First-principles data

GdNO$_{5}$H$_{2}$ (P2$_{1}$, No. 4), (001) surface, O (out of NO$_{2}$) termination above NO (out of NO$_{2}$) and O by r²SCAN+rVV10 → site-projected magnetic moment of the outermost Gd atoms 6.89 μB
CuSO$_{4}$ (P2$_{1}$/m, No. 11) by r²SCAN+rVV10 → O rms displacement from equilibrium along a, ⟨u_a²⟩^(1/2), at 298 K 0.128 Å, RMS atomic displacement (O, b axis, 298 K) 0.136 Å, rms displacement of O along c at 298 K 0.131 Å
BeMgO$_{2}$ (Pna2$_{1}$, No. 33), interstitial Be (Be$_\text{i}$) by r²SCAN with HSE06 band edges (remark: further charges may be stable) → PL FWHM (300 K, hole capture, initial charge +1) 1.04 eV
CuAlSe$_{2}$(110) grown on cubic GaN(110) by r²SCAN+rVV10 → work of separation 0.941 J/m², shortest interatomic distance across the interface 1.88 Å, interface dipole potential 0.682 eV
BiNb$_{3}$P$_{6}$O$_{24}$ (R3, No. 146) by HSE06 hybrid DFT → calculated minimum direct band gap 3.75 eV, calculated E$_{gap}$ with SO coupling 3.70 eV, calculated smallest direct gap including spin–orbit coupling (SOC) 3.70 eV
Al$_{2}$BaTe$_{2}$Se$_{2}$ (Cccm, No. 66) by HSE06 hybrid DFT → calculated minimum direct band gap 3.38 eV, calculated E$_{gap}$ with SO coupling 2.78 eV, calculated smallest direct gap including spin–orbit coupling (SOC) 3.35 eV
Cd$_{2}$Rb$_{3}$Br$_{3}$Cl$_{4}$ (Immm, No. 71) by r²SCAN + spin-orbit coupling → magnitude of the valence-band spin splitting 0.00 meV, valence-band spin-splitting constant 0.00 eV Å, conduction-band spin splitting 0.00 meV, spin-splitting coefficient α for conduction electrons 0.00 eV Å
Pd$_{3}$W (I4/mmm, No. 139), -1% uniaxial strain along [110] by HISS → D(E) averaged from about 0.2 eV below to about 0.2 eV above E$_{F}$ 0.426 states/eV per atom, mean carrier speed at the Fermi energy 6.018 10⁵ m/s, E$_{strained}$ − E$_{unstrained}$ 1.461 meV per atom, axial stress under uniaxial loading (tensile positive) -3.305 GPa
NiGdSi$_{2}$ (Cmcm, No. 63) by r2SCAN meta-GGA → worst-axis ρ$_{0λ}$ 24.0 ×10⁻¹⁶ Ω m²
Pt$_{14}$CrMo (P4/mmm, No. 123) by r2SCAN meta-GGA → volume 15.1 Å3/atom
Sc5Y3N8 (R-3m) by r2SCAN meta-GGA → frequency of the lowest Γ-point optical mode (negative values denote imaginary frequencies) 73.34 1/cm, lattice thermal conductivity (κ$_{xx}$ + κ$_{yy}$ + κ$_{zz}$)/3 at 300 K 13.78 W m-1 K-1, lattice thermal conductivity κ$_{⊥}$ (normal to c) at 300 K 14.70 W m-1 K-1, lattice thermal conductivity κ$_{L}$ along c at 300 K 11.92 W m-1 K-1, average κ$_{L}$ at 300 K (isotopically pure) 13.78 W m-1 K-1
Li2CuO2 (C2/m) by r²SCAN+U → θ$_{CW}$ 11 K
Ga$_{2}$Sr$_{3}$Sb$_{4}$ (C2/c, No. 15) by r²SCAN+rVV10 → 46 component of the elastic stiffness tensor in Voigt notation -0.5 GPa
VGa$_{2}$MgO$_{6}$ (P1, No. 1) by r²SCAN+U → B/G 2.18, longitudinal elastic wave velocity (v$_{l}$) 7.84 km/s, shear sound velocity 4.19 km/s, mean sound velocity v$_{m}$ 4.68 km/s, Debye characteristic temperature 650 K, minimum lattice thermal conductivity 2.0 W m-1 K-1
Ga$_{3}$AlTe$_{10}$ (P1, No. 1) by HSE06+D3 → crystal density 5.489 g cm⁻³, avg. NN distance r$_{NN}$ 2.654 Å, a-axis lattice constant 7.139 Å, length of lattice vector b 8.374 Å, lattice constant c 8.300 Å, average distance between Al and its 4 nearest neighbours 2.643 Å
CdAg$_{2}$GeSeS$_{3}$ (Cm, No. 8) by HSE06 hybrid DFT → calculated VBM–CBM gap 1.42 eV
SnPdSe$_{2}$ (R-3m, No. 166), (11-20) surface, 5.9 Å film by r2SCAN meta-GGA → γ$_{surf}$ 0.41 J/m²
Ta(110) grown on IrSi(010) by r²SCAN+rVV10 → work of separation 5.06 J/m², shortest interatomic distance across the interface 2.52 Å, V$_{CPD}$ -0.0544 eV
AgMg$_{5}$Ba$_{6}$ (Cmmm, No. 65) by r2SCAN meta-GGA → real permittivity ε′ at 633 nm 0.51, optical dielectric constant (imaginary part, 633 nm) 11
Ba$_{2}$ZrO$_{4}$(001)/GaAs(110) stack by r²SCAN+rVV10 with HSE06 band edges → valence-band edge of Ba$_{2}$ZrO$_{4}$ above that of GaAs -1.92 eV, conduction-band edge of Ba$_{2}$ZrO$_{4}$ above that of GaAs 1.39 eV
ScHf2Zn9 (R-3m) by r2SCAN meta-GGA → modulus of the hafnium nuclear quadrupole coupling e²Qq/h 693 MHz, maximum hafnium nuclear quadrupole resonance (NQR) frequency 149 MHz
ZrMoO5 (P-1) by r²SCAN+rVV10 → net magnetization 0.00 μB/atom
Cs2ZnS2 (Ibam), on the lattice of Rb2ZnS2 by HSE06 hybrid DFT → calculated min. direct gap 4.054 eV
RuOs (Pmma) by phonons alone in r²SCAN, at 300 K → mean free path of conduction electrons at 300 K with the r2SCAN meta-GGA 9.5 nm
MnCuNaSe$_{2}$ (Cm, No. 8), substitutional Zn impurity at the Cu site (Zn$_\text{Cu}$), 1 in 6 by r2SCAN meta-GGA (remark: doubtful) → total spin magnetic moment of the cell 0.141 μB, maximum site-projected spin moment 4.231 μB
Sc6P2N (P21/c) by r2SCAN meta-GGA → average QTAIM atomic volume of Sc 15.2 Å3, average QTAIM atomic volume of P 28.7 Å3, average QTAIM atomic volume of N 14.7 Å3
PbAlO$_{4}$B (Pnma, No. 62), valence-band holes by r²SCAN + spin-orbit coupling → S at carrier concentration 1e+18 cm⁻³ and T = 900 K 677 μV K⁻¹, S at carrier concentration 1e+19 cm⁻³ and T = 900 K 479 μV K⁻¹, S at carrier concentration 1e+20 cm⁻³ and T = 900 K 284 μV K⁻¹, S at carrier concentration 1e+21 cm⁻³ and T = 900 K 112 μV K⁻¹
4H SiC(11-20)/BiO$_{2}$(100) stack by r²SCAN+rVV10 with HSE06 band edges → valence-band edge of SiC above that of BiO$_{2}$ 0.06 eV, conduction-band edge of SiC above that of BiO$_{2}$ 0.89 eV
film of RuO$_{2}$(100) on TmNiSb(110) by r²SCAN+rVV10 with HSE06 band edges (remark: this method failed a lab check: a barrier's change between two metals on one substrate; 4f levels left out) → electron barrier height 0.32 eV, hole barrier height 0.06 eV
Zr$_{4}$O$_{5}$N$_{2}$ (I4cm, No. 108) by r2SCAN meta-GGA → electronic part of the relative permittivity at the r²SCAN level 5.98
AgPt3Au4Al8 (P1) by PET-OMat-S (machine-learned potential) → formation energy from the elements -0.57 eV per atom
B2 AlRh (Pm-3m, No. 221), +2% biaxial strain in the (110) plane, other dimensions held by AM05 → D(E) averaged from about 0.2 eV below to about 0.2 eV above E$_{F}$ 0.343 states/eV per atom, mean carrier speed at the Fermi energy 4.942 10⁵ m/s